First-principles data

PET-OMat-S (machine-learned potential) predicts that tetragonal Co₄Fe₇Mn₃ (P4/mmm, #123) has a volume of the unit cell of 158.7 Å³ and a number of formula units Z of 1.

GGA-PBEsol predicts that BaPbHf2O6 (P4/mmm) has a unit cell volume (10 atoms) of 141.7 Å³ and a volume per atom of 14.17 Å³.

GGA-PBEsol gives SiO2 (C2/c) a conventional cell volume of 365.1 Å³ and a number of formula units Z of 8.

BEEF-vdW predicts that trigonal Nb₂Sn₃Te₁₀ (P-3m1, #164) has a volume of the unit cell of 482.0 Å³ and a number of formula units Z of 1.